formula  symmetry  theory  DOS at the Fermi level [per eV per atom]
MnV₆Si  Pm3̄, cubic  DFT (r2SCAN)  0.68
Ti4PdSi  P4/mcc  DFT (r2SCAN)  0.63
Ga₂ZrHf  I4₁md, tetragonal  DFT (r2SCAN)  0.43
AuP₃  Pmmn, orthorhombic  DFT (r2SCAN)  0.21
AlAuNb₂  P4/mmm, tetragonal  DFT (r2SCAN)  0.63
Ni₃CoSi₂  Ibam, orthorhombic  DFT (r2SCAN)  0.49
ZnPtRuMn  F4̄3m, cubic  DFT (r2SCAN)  0.59
Eu₂RbCl₆  P3̄1m, trigonal  r2SCAN+rVV10  1.04
HfCu2Ag  Fm-3m  DFT (r2SCAN)  0.55
Sr8P5Te  I-4  r2SCAN+rVV10  0.58
Ti5ZnBi3  P63/mcm  DFT (r2SCAN)  0.49
Mg4MnPt15  P4/mmm  DFT (r2SCAN)  0.84
Pt₄Sr₄Si  P4₂/n, tetragonal  DFT (r2SCAN)  0.42
IrAg₃Cl₂F₆  C2/m, monoclinic  DFT (r2SCAN)  0.071
Sn₃Y₄La₂O₂  I4/mmm, tetragonal  DFT (r2SCAN)  0.44
Ir₆Zr₃Si₅  Pmmn, orthorhombic  DFT (r2SCAN)  0.42